r2SCAN predicts that kesterite Cu2ZnSnSe4 [I-4] has a cell volume of 369.9 Å³ and a number of atoms in the cell of 16. r2SCAN predicts that cubic SrCaAl$_{4}$ [No. 216] has a cell volume of 536.9 Å³, a number of formula units Z of 4 and a volume per atom of 22.37 Å³. r2SCAN gives orthorhombic In$_{2}$YAlN$_{4}$ [No. 42] a cell volume of 468.7 Å³ and a number of atoms in the cell of 32. r2SCAN predicts that rhombohedral Ba$_{4}$CoO$_{6}$ [No. 167] has a cell volume (hexagonal axes) of 1105 Å³ and a number of atoms in the cell of 66. rVV10 gives Ni3Sb [Pm-3m] a cell volume (4 atoms) of 53.18 Å³. PET-MAD-S 1.6 (machine-learned potential) predicts that Cs2Ca2PAs [P4mm] has a cell volume of 215.4 Å³ and a number of formula units Z of 1. HISS predicts that orthorhombic SrLaSi$_{2}$ [No. 63] has a cell volume (Z = 4) of 430.7 Å³. r2SCAN gives monoclinic HfO$_{2}$ [No. 12] a cell volume (24 atoms) of 347.8 Å³. r²SCAN+rVV10 gives cubic LaNiBe$_{12}$ [No. 226] a cell volume (112 atoms) of 1163 Å³ and a volume per atom of 10.38 Å³. r2SCAN gives half-Heusler LiGaSi a cell volume of 197.9 Å³ and a number of atoms in the cell of 12. r2SCAN predicts that rhombohedral Ti$_{2}$SbS [No. 160] has a cell volume (hexagonal axes, Z = 3) of 213.1 Å³ and a volume per atom of 17.76 Å³. PET-OMAD-S (machine-learned potential) gives RuAl7 [Pmmm] a cell volume of 121.8 Å³ and a number of formula units Z of 1. r2SCAN predicts that rhombohedral RaVF$_{6}$ [No. 166] has a cell volume (hexagonal axes, Z = 3) of 356.1 Å³. r2SCAN predicts that rhombohedral Co$_{5}$Si$_{2}$ [No. 166] has a cell volume (hexagonal axes) of 444.8 Å³, a number of atoms in the cell of 42 and a volume per atom of 10.59 Å³. r2SCAN predicts that cubic Th$_{2}$C [No. 227] has a cell volume (Z = 16) of 1201 Å³ and a volume per atom of 25.02 Å³. LDA gives cubic Zr$_{4}$C [No. 221] a cell volume (5 atoms) of 93.06 Å³. HSE06 gives tetragonal Mg$_{4}$Cu$_{4}$As$_{3}$P [No. 107] a cell volume of 389.7 Å³ and a number of formula units Z of 2. PBEsol predicts that orthorhombic BaCr$_{2}$O$_{5}$ [No. 59] has a cell volume of 220.2 Å³, a number of formula units Z of 2 and a volume per atom of 13.76 Å³. r²SCAN+rVV10 predicts that orthorhombic Ru$_{2}$O$_{2}$(SO$_{4}$) [No. 62] has a cell volume (Z = 4) of 404.3 Å³ and a volume per atom of 11.23 Å³. PBEsol predicts that tetragonal Al$_{2}$MoO$_{6}$ [No. 136] has a cell volume of 173.1 Å³ and a number of formula units Z of 2. BEEF-vdW predicts that ZrCoNiIn [F-43m] (remark: doubtful) has a cell volume of 254.5 Å³ and a number of formula units Z of 4. r2SCAN gives cubic MgNi$_{2}$O$_{3}$ [No. 225] a cell volume of 1963 Å³ and a number of formula units Z of 36. r2SCAN gives tetragonal NaTlO$_{2}$ [No. 141] a cell volume of 214.7 Å³ and a number of formula units Z of 4. PET-OMAD-S (machine-learned potential) gives cubic PtSbTe [No. 198] a cell volume (Z = 4) of 280.9 Å³.